Simulation summary

* TaSn in I4/mmm: vdW-DF3-opt1 cell volume V 177.4 Å³, number of formula units Z 4
* Ti2V3Fe in R-3m: PET-OMat-S (machine-learned potential) cell volume (hexagonal axes, 18 atoms) 256.6 Å³, volume per atom 14.25 Å³
* HfPt$_{4}$Zn$_{2}$Ga in P4/mmm: r²SCAN cell volume V 123.1 Å³, number of formula units Z 1
* Ti2NbTe6 in P-31m: r²SCAN+rVV10 unit cell volume (Z = 1) 246.5 Å³, volume per atom 27.39 Å³
* ZrTaSn$_{2}$S$_{8}$ in P2/m: r²SCAN+D3(BJ) unit cell volume 270.1 Å³, number of formula units Z 1, volume per atom 22.51 Å³
* TiV$_{2}$Al in P4/mmm: r²SCAN volume of the unit cell (4 atoms) 60.52 Å³
* Pt$_{4}$AuSn in P2$_{1}$/m: r²SCAN unit-cell volume 196.3 Å³, number of formula units Z 2
* NiTa$_{3}$S$_{6}$ in P6$_{3}$/mcm: r²SCANh unit-cell volume (Z = 2) 347.4 Å³
* CrGaS$_{2}$Br$_{2}$ in Pmm2: LDA unit cell volume 129.5 Å³, number of atoms in the cell 6, volume per atom 21.58 Å³
* HfVTi$_{2}$O$_{8}$ in Cmm2: SevenNet-0 (machine-learned potential) volume of the conventional unit cell 268.2 Å³, number of atoms in the cell 24
* LaGa$_{2}$ in Imma: PBEsol cell volume V (12 atoms) 264.5 Å³
* Ni$_{3}$Fe$_{9}$O$_{16}$ in P2: r²SCAN+U cell volume 294.8 Å³, number of formula units Z 1
* hexagonal Ga2Mn3Y in P6/mmm, No. 191: r²SCAN cell volume 105.8 Å³, number of formula units Z 1
* α-O in C2/m: PBEsol+D3(BJ) volume of the conventional unit cell 72.85 Å³, number of atoms in the cell 4
* RhB in I4/mmm: PET-OMat-S (machine-learned potential) unit-cell volume (Z = 4) 98.22 Å³
* Y$_{4}$HfN$_{5}$ in I4/m: GAM unit cell volume (Z = 2) 283.5 Å³